[DFT-LDA] SrCuBi in I4₁md, No. 109: theoretical band-gap energy = 0.00 eV
[DFT (PBEsol)] Ca2Co2GeN in Immm: average DOS within approximately ±0.4 eV of the Fermi level = 0.533 states/eV per atom
[the study of adsorption in BEEF-vdW (on RPBE's structures)] Ni5RhIn3PbSn2 in Pmm2, (100) surface: BEEF-vdW ensemble spread of the H* binding energy = 0.10 eV, BEEF-vdW ensemble spread of the S* binding energy = 0.19 eV, spread of the difference between the H* and S* binding energies across the BEEF-vdW ensemble = 0.11 eV
[r2SCAN meta-GGA] Ni₅As in C2/m, No. 12: intraband plasma frequency = 3.88 eV, root-mean-square Fermi velocity = 2.49 ×10⁵ m/s, product of electrical resistivity ρ and carrier mean free path λ = 10.5 ×10⁻¹⁶ Ω m², minimum plasma frequency = 3.62 eV, ωp,max = 4.27 eV, electrical resistivity times electron mean free path (ρ·λ) for transport along the best axis = 9.86 ×10⁻¹⁶ Ω m²
[r2SCAN meta-GGA] LiBaAlSb₂ in I-4m2, No. 119: V/N = 28.2 Å^3/atom
[HSE06 hybrid DFT] Ag3InGa2Se6 in I-4, (105) surface, ending in Ag over Se, from the bulk band edges: valence band maximum below the vacuum level = 5.95 eV
[r²SCAN+rVV10] K₃Pu₂Cl₈ in Cmmm, No. 65: total magnetic moment per atom = 0.85 μB per atom
[r2SCAN meta-GGA] MgZrTeO₆ in P-31c, No. 163, at a temperature of 600 K: frequency below which phonons contribute 50% of κL in 100 nm grains = 97 cm-1, frequency below which phonons contribute 90% of κL in 100 nm grains = 352 cm-1
[r²SCAN shifted to the HSE06 gap + SOC] PbYGaCl₆ in P4₂nm, No. 102: long-wavelength refractive index = 1.93, high-frequency relative permittivity = 3.71, optical constant n at 589 nm = 2.00, Δn(λ → ∞) = 0.041, optical anisotropy Δn (589 nm) = 0.042, reciprocal dispersive power = 17
[r²SCAN, from the elastic constants] Ca₄HfO₆ in R-3c, No. 167: compressional wave speed in the polycrystal = 5.79 km/s, polycrystalline shear wave velocity vs = 3.13 km/s, θD from the elastic constants Cij = 420 K
[r2SCAN meta-GGA] M'-lutetium tantalate, palladium substitutional on lutetium (Pd_Lu), 1/4 substitution: theoretical width of the largest electronic gap close to EF = 1.898 eV, theoretical energy gap between occupied and unoccupied states = 0.253 eV
[r2SCAN meta-GGA] Ti₃Fe₂Ru in P4/mmm, No. 123: real permittivity ε′ at 633 nm = 16, imaginary permittivity ε″ at 633 nm = 31